{"compound": "ordered Zr0.5Ti0.25Hf0.25O2", "space_group": "Imm2", "method": "DFT (PBEsol)", "wavenumber of the lowest-lying optical phonon at the Brillouin zone centre (negative if imaginary) [cm^-1]": 52.72, "directionally averaged linear coefficient of thermal expansion (CTE) at 300 K [ppm/K]": 4.966, "mean Gruneisen parameter ⟨γ⟩ (300 K)": 1.192, "isobaric heat capacity Cp at T = 300 K [J/(mol K)]": 58.11, "absolute entropy at 298.15 K [J/(mol K)]": 57.87}
{"compound": "TaCu2", "space_group": "P6/mmm", "method": "r2SCAN meta-GGA", "energy above the hull (EAH) [meV per atom]": 30, "cohesive energy of the solid [eV per atom]": 5.22, "N(EF) [per eV per atom]": 0.30, "bare Sommerfeld coefficient [mJ/(mol K²)]": 2.10, "ρ [g/cm3]": 12.65, "E_form (SOC) [eV per atom]": 0.033}
{"compound": "wurtzite gallium phosphide (GaP)", "space_group": "P63mc", "experiment": "GaP (F-43m): heat capacity = 44.4 J/(mol K) (298 K)", "method": "r²SCAN, harmonic, at constant volume", "harmonic heat capacity CV at 298 K (r2SCAN) [J/(mol K)]": 43.4}
{"compound": "NiPt3", "space_group": "P63/mmc", "method": "r2SCAN meta-GGA", "energy above the hull (EAH) [meV per atom]": 81, "cohesive energy of the solid [eV per atom]": 5.44, "N(EF) [per eV per atom]": 1.08, "bare Sommerfeld coefficient [mJ/(mol K²)]": 10.12, "ρ [g/cm3]": 18.5, "E_form (SOC) [eV per atom]": -0.012}